r2SCAN+rVV10 run on Mg11CdZn12O24 (space group #164) finished: CB to CB+1 separation ΔE at the CBM k-point = 1.57 eV, minimum splitting between the top two valence bands near the VBM = 0.00 eV, hole effective mass in the lightest direction = 2.13 m0, maximum eigenvalue of the hole effective-mass tensor = 39.2 m0, abs(Ev↑ − Ev↓) = 0.00 eV, VB1–VB2 splitting at the VBM = 0.00 eV